Computed values

compound, symmetry, system, method, remark, result
ScPt2In2, Pmmn, -, DFT (r2SCAN), -, maximum ρλ over the transport axes 27.2 ×10⁻¹⁶ Ω m²
Ca2Co2As2N, C2/m, -, DFT (r2SCAN), "metallic, and in good metals electrons carry most of the heat", Pugh ratio (K/G) 1.76; compressional wave velocity 5.01 km s⁻¹; transverse sound velocity 2.85 km s⁻¹; mean sound velocity v_m 3.17 km s⁻¹; Debye temperature θ_D 367 K; glass limit of κ_lat 0.91 W/m-K
Cr2Co3Ir3, "Fmmm, No. 69", uniaxial strain ∥ [100]: +2.25%, DFT-PBEsol, doubtful, net magnetization 0.1 μ_B/atom
WZnAl2, I-4m2, -, DFT-PBEsol, -, mean atomic volume 14 Å³ per atom
defect chalcopyrite CdAl2Te4, "I-4, No. 82", -, r²SCAN+rVV10, -, upper limit of the phonon spectrum 344 cm⁻¹; zone-center wavenumber ν_LO of the highest longitudinal mode 338 cm⁻¹; average phonon frequency 153 cm⁻¹; Debye temperature Θ_D based on the mean phonon frequency ⟨ω⟩ 293 K; maximum phonon gap width Δω_max 103 cm⁻¹; ZPE 28.4 meV per atom
Ba2MgTeO6, Fm-3m, -, DFT-PBEsol, -, formation energy per atom -2.4 eV per atom
AuV2S4, "Imm2, No. 44", -, DFT (r2SCAN), -, electron effective mass m_n* (density of states) 8.8 mₑ; N_C (300 K) 6.5e+20 per cm³; energy separation to the next conduction band of the same spin 0.00 eV; effective hole mass 4.1 mₑ; m_h* (DOS) 4.8 mₑ; valence-band effective DOS at 300 K 2.7e+20 per cm³
YAgCuTe3, P21/m, -, r²SCAN+rVV10, -, bare Drude plasma energy 2.29 eV; smallest eigenvalue of the unscreened plasma frequency tensor 1.32 eV; lowest bulk plasmon energy 15.33 eV; opaque-surface solar absorptance α_sol 64 %; T_lum (film thickness 10 nm) 52 %; width of the hyperbolic frequency range 0.00 eV
(110)-oriented cristobalite-like germanium diselenide surface, "I-42d, No. 122", "outermost layer half a plane of GeSe2, subsurface GeSe2", r²SCAN+rVV10, -, energy of occupied surface states above the valence band maximum 0.14 eV; tensile surface stress τ averaged over in-plane directions 0.4 N/m
hafnium silicate (HfSiO4), "I4_1/amd, No. 141", conduction electrons, HSE06 + SOC, -, thermoelectric power at 300 K and a carrier density of 1e+18 cm⁻³ -768 μV/K; thermoelectric power at 300 K and a carrier density of 1e+19 cm⁻³ -569 μV/K; thermoelectric power at 300 K and a carrier density of 1e+20 cm⁻³ -370 μV/K; thermoelectric power at 300 K and a carrier density of 1e+21 cm⁻³ -170 μV/K
Y4In2O, "P2_1/m, No. 11", -, DFT (r2SCAN), -, 4d-projected electron count per Y site in the occupied bands 1.7; E_F-referenced center of mass of the occupied Y 4d partial DOS -1.96 eV; 5s-projected electron count per In site in the occupied bands 1.2; E_F-referenced center of mass of the occupied In 5s partial DOS -5.43 eV; 5p-projected electron count per In site in the occupied bands 2.7; E_F-referenced center of mass of the occupied In 5p partial DOS -1.33 eV
CeAgCd2, "Fm-3m, No. 225", -, DFT (r2SCAN), -, largest spin magnetic moment in an atom-centered sphere 1.02 μ_B
K2NaSbS2Se2, "Fmm2, No. 42", -, hybrid DFT (HSE06), doubtful: it includes the strain energy of another functional's geometry, ΔH_mix relative to Na3SbS2Se2 (Fmm2) and K3SbS2Se2 (Fmm2) -0.318 meV per atom
BaZrWO6, "P-31c, No. 163", -, DFT (r2SCAN), -, C11 208 GPa; C12 116 GPa; C13 50.2 GPa; C33 88.8 GPa; C44 30.9 GPa; C15 16.0 GPa
Mg10Ag3Au3, "P-62m, No. 189", -, DFT (r2SCAN), -, Ag 4d partial density of states at the Fermi level per eV per Ag atom 0.019; Au 5d partial density of states at the Fermi level per eV per Au atom 0.030
AgPbSeF, P4/nmm, -, DFT (r2SCAN), -, lowest ω_opt(Γ) (< 0 if imaginary) 30.96 cm⁻¹; mean high-frequency relative permittivity 8.491; orientationally averaged refractive index in the long-wavelength limit 2.914